Q: What does r²SCAN give for Ba3IrO6 (No. 12) (remark: elastically unstable)?
A: The elastic tensor component C46 is -17.1 GPa.